Calculated properties

Compound  Space group  Functional  Spacing between the uppermost valence band and the next one of like spin [eV]
BiFe2Cl8  C2/m  r2SCAN+U+rVV10  1.14
KNi(SeO4)2  P-1, #2  r2SCAN+U  0.10